According to r²SCAN+U, Cs3Np2Br9 [R-3c, rhombohedral] has a volume of the conventional unit cell (hexagonal axes, 84 atoms) of 3335 Å³ and a volume per atom of 39.70 Å³.

At the rev-vdW-DF2 level, B4C [Cm, monoclinic] shows a unit cell volume of 217.2 Å³ and a number of formula units Z of 6.

According to PBEsol, ZrRh5In4 [P4/mmm, tetragonal] has a unit cell volume of 164.6 Å³, a number of formula units Z of 1 and a volume per atom of 16.46 Å³.

According to PET-OMat-S (machine-learned potential), Y2ZnSnO6 [C2/m, monoclinic] has a volume of the unit cell of 258.9 Å³ and a number of atoms in the cell of 20.

According to PBEsol, Mg2CdP2 [P3m1, trigonal] has a conventional cell volume of 97.98 Å³ and a number of atoms in the cell of 5.

At the r2SCAN level, Sc2TlInSe4 [P2/m, monoclinic] shows a unit-cell volume of 206.8 Å³ and a number of formula units Z of 1.

At the r2SCAN level, ScZrC [P4/nmm, tetragonal] shows a conventional cell volume (Z = 2) of 102.3 Å³.

At the r2SCAN level, Sr3Pd2 [R-3, rhombohedral] shows a volume of the unit cell (hexagonal axes) of 1398 Å³ and a number of atoms in the cell of 45.

According to SevenNet-0 (machine-learned potential), Li2PbF6 [P-31m, trigonal] has a volume of the unit cell of 108.5 Å³, a number of atoms in the cell of 9 and a volume per atom of 12.06 Å³.

According to LDA, ordered W0.75Mo0.25O3 [Cmmm, orthorhombic] has a cell volume V (32 atoms) of 434.0 Å³ and a volume per atom of 13.56 Å³.

According to MACE-MPA-0+D3(BJ) (machine-learned potential), SnO2 [Cc, monoclinic] has a conventional cell volume (Z = 8) of 521.7 Å³.

According to r2SCAN, Sr6Y2Al4O15 [C2, monoclinic] has a cell volume (Z = 2) of 775.4 Å³.